crystal; symmetry; system; theory; surface energy γ [J m⁻²]
HoD3-type terbium(III) hydride; -; (10-11) face, 2 H termination above H and Tb; r²SCAN; 1.1
Mn1 Si1 Sr1; P4/nmm, tetragonal; (100) face, 7.9 Å film; GGA-PBEsol; 1.1